First-principles data

Crystal  Space group  Method  Cell volume V [Å³]  Number of formula units Z
TaPtB  Cmcm  DFT-r2SCAN  151.0  4